Simulation summary

At the r²SCAN level, RbErO₂ [No. 166] (evaluated at temperature T = 300 K) shows a frequency ω at which the normalized cumulative κL reaches 50% of 85 cm⁻¹ and a frequency ω at which the normalized cumulative κL reaches 90% of 156 cm⁻¹.
According to r2SCAN+U, MgNiSi₂O₆ [No. 15] (evaluated at temperature T = 600 K) has a frequency ω at which the normalized cumulative κL reaches 50% of 102 cm⁻¹ and a frequency ω at which the normalized cumulative κL reaches 90% of 316 cm⁻¹.